Simulation summary

Q: What does DFT (PBEsol) give for V3Cr3Ge2 [Pmm2] (+3% [010]/[001] shear strain)?
A: The average DOS within approximately ±0.2 eV of the Fermi level is 0.477 states/eV per atom, the E(ε) − E(0) is 4.119 meV/atom and the shear stress τ is 3.610 GPa.

Q: What does optB88-vdW give for the (10-10) surface of HfTiInN [P-3m1] (8.2 Å film)?
A: The average DOS within approximately ±0.2 eV of the Fermi level is 0.846 states/eV per atom.

Q: What does DFT (r2SCAN) give for ZrAg2In4 [P4/mmm]?
A: The average DOS within approximately ±0.2 eV of the Fermi level is 0.297 states/eV per atom.

Q: What does DFT (LDA) give for Mg2Sc2Ti [I4/mmm]?
A: The average DOS within approximately ±0.2 eV of the Fermi level is 0.893 states/eV per atom.

Q: What does hybrid DFT (HSE06) give for ZrTiSi4 [C2/m]?
A: The average DOS within approximately ±0.2 eV of the Fermi level is 0.387 states/eV per atom.

Q: What does DFT (PBEsol) give for Ta2Nb4C3 [P3m1]?
A: The average DOS within approximately ±0.2 eV of the Fermi level is 0.337 states/eV per atom, the modulus of rigidity (Hill average) is 105.0 GPa, the Hill-averaged Young's modulus is 275.9 GPa, the elastic tensor component C11 is 452.8 GPa, the elastic tensor component C12 is 156.1 GPa and the elastic tensor component C13 is 133.9 GPa.

Q: What does hybrid DFT (HSE06) give for AgCuZn2 [P63/mmc] (on the lattice of MgCuZn2)?
A: The average DOS within approximately ±0.2 eV of the Fermi level is 0.294 states/eV per atom.

Task: estimate the DFT (r2SCAN) result for TiNbO4 [I-4m2] (uniaxially strained by -2% along [001]).
Answer: average DOS within approximately ±0.2 eV of the Fermi level 0.414 states/eV per atom, spin polarisation in the vicinity of the Fermi level 73.46 %, largest on-site spin moment 0.426 μB, E(ε) − E(0) 1.764 meV/atom and σ (uniaxial, tension positive) -2.319 GPa

Q: What does hybrid DFT (HSE06) give for Nb4C2SnS [P-6m2]?
A: The average DOS within approximately ±0.2 eV of the Fermi level is 0.308 states/eV per atom.

Q: What does DFT (r2SCAN) give for Co6N [P-31m]?
A: The average DOS within approximately ±0.2 eV of the Fermi level is 0.811 states/eV per atom, the spin polarisation in the vicinity of the Fermi level is -54.60 % and the largest on-site spin moment is 1.848 μB.

Task: estimate the hybrid DFT (HSE06) result for scandium monosulfide (ScS) [P63/mmc].
Answer: average DOS within approximately ±0.2 eV of the Fermi level 0.422 states/eV per atom and Fermi-surface average of vF 4.477 10⁵ m/s

Task: estimate the r2SCAN+SOC result for C54 titanium digermanide [Fddd] (biaxial ε∥ = +0.5%, (001) plane).
Answer: average DOS within approximately ±0.2 eV of the Fermi level 0.332 states/eV per atom, E(ε) − E(0) 0.534 meV/atom and mean biaxial stress (tension positive) 1.136 GPa

Q: What does vdW-DF-C09 give for ordered Mo0.5W0.5Pt2 [C2/m] (biaxial ε∥ = -1.6%, (100) plane)?
A: The average DOS within approximately ±0.2 eV of the Fermi level is 0.563 states/eV per atom.

Q: What does DFT (PBEsol) give for Ti4PAsBiSb [P2/m] (+3% (001) biaxial strain, out-of-plane dimension fixed)?
A: The average DOS within approximately ±0.2 eV of the Fermi level is 0.660 states/eV per atom, the E(ε) − E(0) is 23.42 meV/atom and the mean biaxial stress (tension positive) is 6.301 GPa.

Q: What does DFT (r2SCAN) give for Cu2TlSe2 [I4/mmm]?
A: The average DOS within approximately ±0.2 eV of the Fermi level is 0.464 states/eV per atom.

Q: What does DFT (PBEsol) give for BaCaScTiO6 [F-43m]?
A: The average DOS within approximately ±0.2 eV of the Fermi level is 0.595 states/eV per atom.

Task: estimate the DFT (r2SCAN) result for SrGa2Bi [P4/mmm].
Answer: average DOS within approximately ±0.2 eV of the Fermi level 0.467 states/eV per atom

Q: What does DFT (LDA) give for SrAg2In [F-43m]?
A: The average DOS within approximately ±0.2 eV of the Fermi level is 0.601 states/eV per atom, the elastic tensor component C11 is 64.50 GPa, the elastic tensor component C12 is 66.35 GPa and the elastic tensor component C44 is 6.43 GPa.

Q: What does DFT (PBEsol) give for FeCo3Pt [P21/m] (under an applied pressure of 12 GPa)?
A: The average DOS within approximately ±0.2 eV of the Fermi level is 0.982 states/eV per atom and the largest on-site spin moment is 2.521 μB.

Q: What does DFT (r2SCAN) give for Rh2Ni3 [Immm]?
A: The average DOS within approximately ±0.2 eV of the Fermi level is 0.964 states/eV per atom, the spin polarisation in the vicinity of the Fermi level is -62.56 % and the largest on-site spin moment is 0.955 μB.

Task: estimate the hybrid DFT (HSE06) result for Ta2GaC MAX phase.
Answer: average DOS within approximately ±0.2 eV of the Fermi level 0.297 states/eV per atom

Q: What does hybrid DFT (HSE06) give for MgAu2Al [P4/mmm]?
A: The average DOS within approximately ±0.2 eV of the Fermi level is 0.227 states/eV per atom and the Fermi-surface average of vF is 12.07 10⁵ m/s.

Q: What does DFT (LDA) give for NiZnGa [Amm2]?
A: The average DOS within approximately ±0.2 eV of the Fermi level is 0.391 states/eV per atom.

Task: estimate the hybrid DFT (HSE06) result for ordered W1.5Mo0.5Co [Fmm2].
Answer: average DOS within approximately ±0.2 eV of the Fermi level 0.642 states/eV per atom

Task: estimate the hybrid DFT (HSE06) result for Y3PtZn2 [P-3m1].
Answer: average DOS within approximately ±0.2 eV of the Fermi level 0.509 states/eV per atom

Q: What does WC give for NbWHfC3 [P3m1]?
A: The average DOS within approximately ±0.2 eV of the Fermi level is 0.468 states/eV per atom.

Task: estimate the WC result for MnCoIrSn [Pmmm].
Answer: average DOS within approximately ±0.2 eV of the Fermi level 0.727 states/eV per atom, Fermi-surface average of vF 2.211 10⁵ m/s, spin polarisation in the vicinity of the Fermi level 9.68 % and largest on-site spin moment 3.371 μB

Q: What does DFT (PBEsol) give for V3B4 [Immm] (uniaxially strained by -1.5% along [001])?
A: The average DOS within approximately ±0.2 eV of the Fermi level is 0.401 states/eV per atom, the E(ε) − E(0) is 3.792 meV/atom and the σ (uniaxial, tension positive) is -9.896 GPa.

Q: What does DFT (PBEsol) give for Zr2Nb2CN [P3m1] (cell parameters taken from Ta2Nb2CN)?
A: The average DOS within approximately ±0.2 eV of the Fermi level is 0.595 states/eV per atom.

Q: What does WC give for LiCoN [Pmn21] (biaxial ε∥ = +1.5%, (010) plane)?
A: The average DOS within approximately ±0.2 eV of the Fermi level is 0.520 states/eV per atom.

Q: What does r2SCAN+D3(BJ) give for Au2Ga2S3Se [R3m] (on the lattice of In2Ga2S3Se)?
A: The average DOS within approximately ±0.2 eV of the Fermi level is 0.252 states/eV per atom.

Task: estimate the hybrid DFT (HSE06) result for TiZnAl [P63/mmc] (+2% uniaxial strain along [1-100]) (remark: doubtful).
Answer: average DOS within approximately ±0.2 eV of the Fermi level 0.203 states/eV per atom